Calculated properties

LDA run on InAlSeTe (space group #156) finished: conventional cell volume = 228.1 Å³, number of formula units Z = 2
r²SCAN run on Sr₂Zn₃Sn₅ (space group #72) finished: conventional cell volume = 1046 Å³, number of formula units Z = 4
GGA-PBE run on Zr₃Mo₂Si₃ (space group #193) finished: unit cell volume = 273.7 Å³, number of atoms in the cell = 16
optB86b-vdW run on half-Heusler LiGaSi finished: cell volume (Z = 4) = 201.0 Å³
r²SCAN run on lanthanum disilicate (space group #12) finished: unit-cell volume (Z = 2) = 322.9 Å³
r²SCAN+rVV10 run on C8H14K2O12 (space group P21/c) finished: cell volume = 686.9 Å³, number of formula units Z = 2
LDA run on MnCuAl₂ (space group #123) finished: unit cell volume = 49.18 Å³, number of atoms in the cell = 4, volume per atom = 12.29 Å³
r²SCAN run on YMgIr₂BeZn (space group #8) finished: unit cell volume = 189.7 Å³, number of formula units Z = 2